Q: What does CHGNet 0.3.0+D3(BJ) (machine-learned potential) give for an isolated sheet of ε-indium monoselenide (space group P-6m2) (1 ML)?
A: The cleaving energy is 0.37 J/m2.

Task: estimate the SevenNet-0+D3(BJ) (machine-learned potential) result for an isolated sheet of Na$_2$PdCl$_6$ (sodium hexachloropalladate(IV)) (space group R-3) (2-layer slab).
Answer: cleaving energy 0.29 J/m2

Q: What does rev-vdW-DF2 give for an isolated sheet of MnCoS$_2$ (manganese cobalt sulfide) (space group P-4m2) (2-layer slab)?
A: The cleaving energy is 0.40 J/m2.

Task: estimate the rVV10 result for a sheet of Fe2NiTe2 (space group Ibam) (2 layers).
Answer: cleaving energy 0.52 J/m2

Q: What does HSE06+D3 give for a sheet of Mg3H4Si2O9 (space group P31m) (1 layer)?
A: The cleaving energy is 0.59 J/m2.

Q: What does rVV10 give for a sheet of SnTiNb2S8 (space group C2) (1 layer)?
A: The cleaving energy is 0.42 J/m2.

Q: What does PET-OMAD-S+D3(BJ) (machine-learned potential) give for an isolated sheet of BiSb$_3$SeTe$_5$ (space group Cm) (2-layer slab)?
A: The cleaving energy is 0.78 J/m2.

Q: What does LDA give for an isolated sheet of AuPS$_2$ (space group Pm) (2-layer slab)?
A: The cleaving energy is 0.27 J/m2.

Task: estimate the rVV10 result for a sheet of MoSSe (space group R3m) (2 layers).
Answer: cleaving energy 0.48 J/m2

Q: What does optB88-vdW give for an isolated sheet of TiSe$_2$ (titanium diselenide) (space group R-3m) (3-layer slab)?
A: The cleaving energy is 0.33 J/m2.

Task: estimate the SevenNet-0+D3(BJ) (machine-learned potential) result for an isolated sheet of Hf$_2$Zr$_3$S$_7$Se$_3$ (space group Cm) (2-layer slab).
Answer: cleaving energy 0.44 J/m2

Task: estimate the rVV10 result for an isolated sheet of TiBr$_2$ (titanium dibromide) (space group C2/m) (1 ML).
Answer: cleaving energy 0.32 J/m2